{"compound": "W4Nb2TaNi", "space_group": "#12", "system": "(001) plane strained biaxially by -2%", "method": "r²SCAN", "volume [Å^3/atom]": 16}
{"compound": "Ga2Ag4Mg3", "space_group": "#12", "method": "r²SCAN", "volume [Å^3/atom]": 18}
{"compound": "Zn11Cd16Au4Ag18S10", "space_group": "#115", "method": "r2SCAN+rVV10", "volume [Å^3/atom]": 19}
{"compound": "AlSiO3(OH)", "space_group": "P21/c", "method": "r2SCAN+rVV10", "volume [Å^3/atom]": 8}